crystal	symmetry	theory	result
AgNO2	Imm2	LDA	volume of the conventional unit cell (8 atoms) 96.02 Å³
Ce5PaN6	C2/m	r2SCAN	volume of the conventional unit cell 390.7 Å³; number of formula units Z 2